First-principles data

With phonons at Γ and the response to a field (r²SCAN), we obtain for CsGaS2-mC16 (C2/c) a static dielectric constant ε<sub>s</sub> (AMSET input) of 7.8 and an effective polar optical phonon energy of 17 meV.
With phonons at Γ and the response to a field (r²SCAN+rVV10), we obtain for BaAgP (P63/mmc) (temperature: 600, bands: hse06, carriers: holes, doping: 19) a static dielectric constant ε<sub>s</sub> (AMSET input) of 21.0 and an effective polar optical phonon energy of 26 meV.